DFT results

* Rh<sub>2</sub>SnSiS<sub>2</sub> (P2<sub>1</sub>), periodic 2/2 multilayer: r2SCAN calculated density 6.690 g/cc, average nearest-neighbor distance 2.360 Å, cell length a 6.026 Å, b-axis length 6.065 Å, unit-cell edge length c 6.067 Å, lattice parameter β (conventional cell) 111.1 °
* YBiO (I4/mmm): r2SCAN+rVV10 calculated density 8.06 g/cc, ΔE vs. competing phases 253 meV atom⁻¹, cohesive energy (E<sub>coh</sub>) 5.48 eV atom⁻¹, density of states at the Fermi level 0.31 per eV per atom
* amorphous silicon lanthanum barium oxide (La/(Si+La+Ba) = 0.27, Ba/(Si+La+Ba) = 0.06): r2SCAN+rVV10 (remark: a learned potential made the glass) mass density (ρ) 3.904 g/cc, E 72.170 GPa, mean coordination of the cations 5.120, mean nearest-neighbour bond distance 2.086 Å, E<sub>form</sub> -3.235 eV atom⁻¹
* C<sub>5</sub>H<sub>11</sub>PN<sub>2</sub>F<sub>4</sub> (P-1): r2SCAN+rVV10 calculated density 1.82 g/cc, ΔE vs. competing phases 162 meV atom⁻¹, cohesive energy (E<sub>coh</sub>) 4.21 eV atom⁻¹
* chromium(III) fluoride (CrF<sub>3</sub>) (R-3c): r2SCAN calculated density 3.87 g/cc, ΔE vs. competing phases -206 meV atom⁻¹, cohesive energy (E<sub>coh</sub>) 4.64 eV atom⁻¹; vs experimental value: density 3.8 g/cm³ (rhombohedral), cohesive energy 4.35 eV per atom (heats of formation)
* ScHf<sub>7</sub>Os<sub>8</sub> (P4/mmm): r2SCAN calculated density 17.19 g/cc, ΔE vs. competing phases -2 meV atom⁻¹, cohesive energy (E<sub>coh</sub>) 7.85 eV atom⁻¹, density of states at the Fermi level 0.15 per eV per atom
* a-SiAlON (24.8 at.% Si, 14.5 at.% Al, 39.5 at.% O and 21.2 at.% N): r2SCAN+rVV10 (remark: a learned potential made the glass) mass density (ρ) 2.823 g/cc, E 150.129 GPa, mean coordination of the cations 4.102, mean nearest-neighbour bond distance 1.737 Å, E<sub>form</sub> -2.303 eV atom⁻¹
* Ti3Rh4Zn (P4/mmm): r2SCAN (remark: elastically unstable) calculated density 8.99 g/cc
* NbV<sub>2</sub>Sb (Ama2): r2SCAN calculated density 8.172 g/cc, average nearest-neighbor distance 2.586 Å, cell length a 5.035 Å, b-axis length 7.121 Å, unit-cell edge length c 7.176 Å, mean distance between the antimony site and the 12 closest atoms 2.824 Å
* Na<sub>2</sub>Se<sub>2</sub>O<sub>7</sub> (P-1): r2SCAN calculated density 3.41 g/cc, ΔE vs. competing phases -12 meV atom⁻¹, cohesive energy (E<sub>coh</sub>) 3.62 eV atom⁻¹
* Nb<sub>3</sub>N<sub>2</sub> (P6<sub>3</sub>/mmc): r2SCAN+rVV10 calculated density 8.26 g/cc, cohesive energy (E<sub>coh</sub>) 7.05 eV atom⁻¹, density of states at the Fermi level 0.558 per eV per atom
* a-HfYSiON (22 at.% Hf, 11.2 at.% Y, 2.9 at.% Si, 58.8 at.% O and 5.1 at.% N): r2SCAN+rVV10 (remark: a learned potential made the glass) mass density (ρ) 7.573 g/cc, E 128.422 GPa, mean coordination of the cations 6.075, mean nearest-neighbour bond distance 2.148 Å, E<sub>form</sub> -3.540 eV atom⁻¹